{"formula": "Cu2GeSe2S", "sg": "Cmc21, #36", "xc": "DFT-HSE06", "calculated Eg [eV]": 0.97}
{"formula": "monoclinic hafnium molybdate", "sg": "C2/c, #15", "xc": "DFT-HSE06", "calculated Eg [eV]": 4.38}